[r2SCAN+rVV10] Ce2 Nd1 Rb3 S6 (#12): net magnetic moment excluding Nd 4f moments = 2 μB per formula unit, magnetization excluding the Nd 4f moments = 0.066 T